DFT results

Within r2SCAN, ScFe2Si2 (I4/mmm) is found to have a lightness (L*) of 75, a CIE a* of 1, a color parameter b* of 4 and a metric chroma C*ab of 4.